| Formula | Space group | Method | Remark | Result |
|---|---|---|---|---|
| TiW$_3$ | R$\bar{3}$m | DFT (r2SCAN) | the magnetic order is undecided | largest local moment 0.26 μ_B; volume magnetization μ$_{0M}$ 0.00 T; modulus of the electron spin polarization P(E$_F$) 0.00 %; energy change from FM to the most stable non-FM ordering -1 meV per magnetic atom |
| LiNiCr(PO4)2 | Pmn21 | r2SCAN+U | - | largest local moment 2.43 μ_B; volume magnetization μ$_{0M}$ 0.00 T; energy change from FM to the most stable non-FM ordering -6 meV per magnetic atom |
| Cr$_3$Si$_5$Zr$_2$ | Fmmm | DFT (r2SCAN) | - | largest local moment 2.04 μ_B; volume magnetization μ$_{0M}$ 0.27 T; modulus of the electron spin polarization P(E$_F$) 10 %; energy change from FM to the most stable non-FM ordering -104 meV per magnetic atom |
| Cd$_4$LuMn$_2$S$_{18}$Sc$_2$Tl$_3$Zn$_6$ | P$\bar{3}$m1 | DFT (r2SCAN) | - | largest local moment 4.14 μ_B; volume magnetization μ$_{0M}$ 0.00 T; energy change from FM to the most stable non-FM ordering -117 meV per magnetic atom |
| Ge$_7$O$_{32}$WZr$_8$ | I$\bar{4}$ | hybrid DFT (HSE06) | the magnetic order is undecided | largest local moment 0.80 μ_B; volume magnetization μ$_{0M}$ 0.05 T |
| CoMnP$_2$ | Pmn2$_1$ | DFT (r2SCAN) | - | largest local moment 1.67 μ_B; volume magnetization μ$_{0M}$ 0.00 T; modulus of the electron spin polarization P(E$_F$) 0.00 %; energy change from FM to the most stable non-FM ordering -24 meV per magnetic atom |
| C$_2$Mn$_3$ | R$\bar{3}$c | DFT (r2SCAN) | - | largest local moment 2.22 μ_B; volume magnetization μ$_{0M}$ 1.65 T; modulus of the electron spin polarization P(E$_F$) 28 %; energy change from FM to the most stable non-FM ordering 78 meV per magnetic atom |
| CCrNb$_3$Zn$_2$ | Fd$\bar{3}$m | DFT-PBEsol | - | largest local moment 2.01 μ_B; volume magnetization μ$_{0M}$ 0.20 T; modulus of the electron spin polarization P(E$_F$) 8 %; energy change from FM to the most stable non-FM ordering 50 meV per magnetic atom |
| TiNiSb | F-43m | DFT (r2SCAN) | - | largest local moment 0.46 μ_B; volume magnetization μ$_{0M}$ 0.00 T; modulus of the electron spin polarization P(E$_F$) 0.00 %; energy change from FM to the most stable non-FM ordering -9 meV per magnetic atom |
| B$_2$CoNb$_2$ | Immm | DFT (r2SCAN) | - | largest local moment 0.80 μ_B; volume magnetization μ$_{0M}$ 0.00 T; modulus of the electron spin polarization P(E$_F$) 0.00 %; energy change from FM to the most stable non-FM ordering -19 meV per magnetic atom |
| AgF$_6$Sn | P$\bar{1}$ | HSEsol | - | largest local moment 0.67 μ_B; volume magnetization μ$_{0M}$ 0.00 T; energy change from FM to the most stable non-FM ordering -2 meV per magnetic atom |
| Ba$_{12}$Ni$_{11}$O$_{33}$ | R32 | r2SCAN+U | the magnetic order is undecided | largest local moment 1.69 μ_B; volume magnetization μ$_{0M}$ 0.03 T; energy change from FM to the most stable non-FM ordering 0.0 meV per magnetic atom |